formula & space group & method & remark & result \\
\hline
BaMgGe & P4/nmm & HSE06 with spin–orbit coupling & - & n_i(300 K) 1.3e+20 per cm³; n_i(600 K) 1.5e+20 per cm³; n_i(900 K) 1.7e+20 per cm³ \\
YBiO4 & P2/c, monoclinic & r²SCAN with spin–orbit coupling & The undoped crystal's own electrons and holes change the coefficient by 10 μV/K or more up to 10¹⁸ per cm³ at 900 K, and the second set's often at heavier doping and lower temperature too. Those values hang on the gap, and on giving electrons and holes the same relaxation time. r2SCAN usually makes a gap too narrow. HSE06 gives these bands a gap of 2.20 eV & n_i(900 K) 1e+17 per cm³ \\
Ca3LaP2N & Immm & r²SCAN with spin–orbit coupling & The undoped crystal's own electrons and holes change the coefficient by 10 μV/K or more up to 10¹⁸ per cm³ at 900 K, and the second set's often at heavier doping and lower temperature too. Those values hang on the gap, and on giving electrons and holes the same relaxation time. r2SCAN usually makes a gap too narrow. HSE06 gives these bands a gap of 1.41 eV & n_i(600 K) 1e+16 per cm³; n_i(900 K) 3.6e+17 per cm³ \\
Ti3O3N2 & Cmcm & r²SCAN with spin–orbit coupling & - & n_i(900 K) 1.6e+15 per cm³ \\
L12 ZrPt3 & Pm-3m & r²SCAN with spin–orbit coupling & The undoped crystal's own electrons and holes change the coefficient by 10 μV/K or more up to 10²⁰ per cm³ at 300 K, up to 10²⁰ at 600 K and up to 10²⁰ at 900 K, and the second set's often at heavier doping and lower temperature too. Those values, of which some even have their sign reversed, hang on the overlap, and on giving electrons and holes the same relaxation time. HSE06 gives these bands no gap & n_i(300 K) 5.4e+20 per cm³; n_i(600 K) 5.7e+20 per cm³; n_i(900 K) 6.1e+20 per cm³ \\
LaInTe2 & Amm2 & r²SCAN with spin–orbit coupling & The undoped crystal's own electrons and holes change the coefficient by 10 μV/K or more up to 10¹⁹ per cm³ at 600 K and up to 10²⁰ at 900 K, and the second set's often at heavier doping and lower temperature too. Those values, of which some even have their sign reversed, hang on the gap, and on giving electrons and holes the same relaxation time. r2SCAN usually makes a gap too narrow. HSE06 gives these bands a gap of 0.41 eV & n_i(300 K) 5.8e+16 per cm³; n_i(600 K) 2.5e+18 per cm³; n_i(900 K) 1.2e+19 per cm³ \\
RbPt2Se3 & R-3m, rhombohedral & r²SCAN with spin–orbit coupling & The undoped crystal's own electrons and holes change the coefficient by 10 μV/K or more up to 10¹⁹ per cm³ at 900 K, and the second set's often at heavier doping and lower temperature too. Those values, of which some even have their sign reversed, hang on the gap, and on giving electrons and holes the same relaxation time. r2SCAN usually makes a gap too narrow. HSE06 gives these bands a gap of 1.53 eV & n_i(600 K) 1.2e+16 per cm³; n_i(900 K) 6e+17 per cm³ \\
tetragonal TlInTe2 & I4/mcm, tetragonal & HSE06 with spin–orbit coupling & - & n_i(600 K) 1.3e+16 per cm³; n_i(900 K) 3.8e+17 per cm³ \\
HoPtSb & F-43m, cubic & r²SCAN with spin–orbit coupling & The undoped crystal's own electrons and holes change the coefficient by 10 μV/K or more up to 10¹⁹ per cm³ at 600 K and up to 10¹⁹ at 900 K, and the second set's often at heavier doping and lower temperature too. Those values hang on the gap, and on giving electrons and holes the same relaxation time. In the DFT code and without spin-orbit coupling, HSE06 gives these bands a gap of 0.74 eV & n_i(300 K) 4.4e+16 per cm³; n_i(600 K) 1e+18 per cm³; n_i(900 K) 6.7e+18 per cm³ \\
BiCuOS & P4/nmm & HSE06 with spin–orbit coupling & - & n_i(600 K) 7.5e+15 per cm³; n_i(900 K) 3.7e+17 per cm³ \\
YRh3Si2 & Imma, orthorhombic & r²SCAN with spin–orbit coupling & The undoped crystal's own electrons and holes change the coefficient by 10 μV/K or more up to 10²¹ per cm³ at 300 K, up to 10²¹ at 600 K and up to 10²¹ at 900 K, and the second set's often at heavier doping and lower temperature too. Those values hang on the overlap, and on giving electrons and holes the same relaxation time & n_i(300 K) 7.9e+20 per cm³; n_i(600 K) 8.6e+20 per cm³; n_i(900 K) 9.9e+20 per cm³ \\
YbCuSb & P63/mmc & r²SCAN with spin–orbit coupling & The undoped crystal's own electrons and holes change the coefficient by 10 μV/K or more up to 10²¹ per cm³ at 300 K, up to 10²¹ at 600 K and up to 10²¹ at 900 K, and the second set's often at heavier doping and lower temperature too. Those values, of which some even have their sign reversed, hang on the overlap, and on giving electrons and holes the same relaxation time. r2SCAN can close a real gap & n_i(300 K) 1.1e+21 per cm³; n_i(600 K) 2e+21 per cm³; n_i(900 K) 3.3e+21 per cm³ \\
Cs2PdI2Br4 & I4/mmm, tetragonal & r²SCAN with spin–orbit coupling & The undoped crystal's own electrons and holes change the coefficient by 10 μV/K or more up to 10¹⁹ per cm³ at 600 K and up to 10²⁰ at 900 K, and the second set's often at heavier doping and lower temperature too. Those values, of which some even have their sign reversed, hang on the gap, and on giving electrons and holes the same relaxation time. r2SCAN usually makes a gap too narrow. HSE06 gives these bands a gap of 1.02 eV & n_i(300 K) 3.6e+15 per cm³; n_i(600 K) 9.5e+17 per cm³; n_i(900 K) 8.9e+18 per cm³ \\
AgZnGaSe3 & Cm, monoclinic & HSE06 with spin–orbit coupling & - & n_i(900 K) 3e+16 per cm³ \\
K4OBr2 & I4/mmm, tetragonal & r²SCAN with spin–orbit coupling & - & n_i(900 K) 2.8e+16 per cm³ \\
SrS2 & I4/mcm, tetragonal & r²SCAN with spin–orbit coupling & - & n_i(900 K) 4.6e+15 per cm³ \\
CdP2 & I4122, tetragonal & HSE06 with spin–orbit coupling & - & n_i(900 K) 1.1e+16 per cm³ \\
Ga2SnTe & I-42d, tetragonal & HSE06 with spin–orbit coupling & - & n_i(300 K) 2.6e+13 per cm³; n_i(600 K) 2.3e+16 per cm³; n_i(900 K) 4.2e+17 per cm³ \\
rock-salt ErSb & - & r²SCAN with spin–orbit coupling & The undoped crystal's own electrons and holes change the coefficient by 10 μV/K or more up to 10²¹ per cm³ at 300 K, up to 10²¹ at 600 K and up to 10²¹ at 900 K, and the second set's often at heavier doping and lower temperature too. Those values, of which some even have their sign reversed, hang on the overlap, and on giving electrons and holes the same relaxation time. r2SCAN can close a real gap. In the DFT code and without spin-orbit coupling, HSE06 gives these bands no gap & n_i(300 K) 5e+20 per cm³; n_i(600 K) 5.2e+20 per cm³; n_i(900 K) 5.4e+20 per cm³ \\
Sc2S3 & C2/m, monoclinic & r²SCAN with spin–orbit coupling & - & n_i(600 K) 3e+14 per cm³; n_i(900 K) 4.3e+16 per cm³ \\
Ca2Sb2O2Se3 & C2/m, monoclinic & r²SCAN with spin–orbit coupling & The undoped crystal's own electrons and holes change the coefficient by 10 μV/K or more up to 10¹⁸ per cm³ at 600 K and up to 10¹⁹ at 900 K, and the second set's often at heavier doping and lower temperature too. Those values hang on the gap, and on giving electrons and holes the same relaxation time. r2SCAN usually makes a gap too narrow. HSE06 gives these bands a gap of 0.63 eV & n_i(300 K) 3.6e+15 per cm³; n_i(600 K) 5.8e+17 per cm³; n_i(900 K) 4.4e+18 per cm³ \\
KSnAs & P63mc & HSE06 with spin–orbit coupling & - & n_i(600 K) 3e+15 per cm³; n_i(900 K) 1.3e+17 per cm³ \\
SrAg2GeSeS3 & P1, triclinic & r²SCAN with spin–orbit coupling & The undoped crystal's own electrons and holes change the coefficient by 10 μV/K or more up to 10¹⁸ per cm³ at 900 K, and the second set's often at heavier doping and lower temperature too. Those values hang on the gap, and on giving electrons and holes the same relaxation time. r2SCAN usually makes a gap too narrow. HSE06 gives these bands a gap of 1.25 eV & n_i(600 K) 1.7e+16 per cm³; n_i(900 K) 3.7e+17 per cm³ \\
ZnTe & P63mc, hexagonal & r²SCAN with spin–orbit coupling & - & n_i(900 K) 8.1e+14 per cm³ \\
AgSnVO5 & C2/c, monoclinic & r²SCAN with spin–orbit coupling & The undoped crystal's own electrons and holes change the coefficient by 10 μV/K or more up to 10¹⁸ per cm³ at 900 K, and the second set's often at heavier doping and lower temperature too. Those values hang on the gap, and on giving electrons and holes the same relaxation time. r2SCAN usually makes a gap too narrow. HSE06 gives these bands a gap of 2.76 eV; The holes are so heavy that they may hop rather than move in bands, which the calculation assumes & n_i(900 K) 3.6e+16 per cm³ \\
BaAu2O4 & I41/a, tetragonal & r²SCAN with spin–orbit coupling & The holes are so heavy that they may hop rather than move in bands, which the calculation assumes & n_i(900 K) 3e+16 per cm³ \\
PdSnS3 & C2/m, monoclinic & r²SCAN with spin–orbit coupling & The undoped crystal's own electrons and holes change the coefficient by 10 μV/K or more up to 10¹⁸ per cm³ at 900 K, and the second set's often at heavier doping and lower temperature too. Those values hang on the gap, and on giving electrons and holes the same relaxation time. r2SCAN usually makes a gap too narrow. HSE06 gives these bands a gap of 1.97 eV & n_i(600 K) 1.2e+15 per cm³; n_i(900 K) 1.2e+17 per cm³ \\
Zr2TiNi4Sb4 & I-42m & r²SCAN with spin–orbit coupling & The undoped crystal's own electrons and holes change the coefficient by 10 μV/K or more up to 10¹⁸ per cm³ at 600 K and up to 10¹⁹ at 900 K, and the second set's often at heavier doping and lower temperature too. Those values, of which some even have their sign reversed, hang on the gap, and on giving electrons and holes the same relaxation time. HSE06 gives these bands a gap of 0.69 eV & n_i(300 K) 3.3e+14 per cm³; n_i(600 K) 4.3e+17 per cm³; n_i(900 K) 7.1e+18 per cm³ \\
ZrBeSi & P63/mmc, hexagonal & HSE06 with spin–orbit coupling & - & n_i(300 K) 3.2e+20 per cm³; n_i(600 K) 4.1e+20 per cm³; n_i(900 K) 5.4e+20 per cm³ \\
ordered Mg0.2Hg0.8S & I-4m2, tetragonal & r²SCAN with spin–orbit coupling & The undoped crystal's own electrons and holes change the coefficient by 10 μV/K or more up to 10¹⁹ per cm³ at 600 K and up to 10¹⁹ at 900 K, and the second set's often at heavier doping and lower temperature too. Those values, of which some even have their sign reversed, hang on the gap, and on giving electrons and holes the same relaxation time. r2SCAN usually makes a gap too narrow & n_i(300 K) 3.8e+15 per cm³; n_i(600 K) 4.4e+17 per cm³; n_i(900 K) 2.9e+18 per cm³ \\
MoO2Br2 & Cc, monoclinic & HSE06 with spin–orbit coupling & - & n_i(900 K) 1.5e+15 per cm³ \\
BaWN3 & C2/m, monoclinic & r²SCAN with spin–orbit coupling & The undoped crystal's own electrons and holes change the coefficient by 10 μV/K or more up to 10¹⁸ per cm³ at 900 K, and the second set's often at heavier doping and lower temperature too. Those values hang on the gap, and on giving electrons and holes the same relaxation time. r2SCAN usually makes a gap too narrow. HSE06 gives these bands a gap of 2.02 eV & n_i(900 K) 1.9e+17 per cm³ \\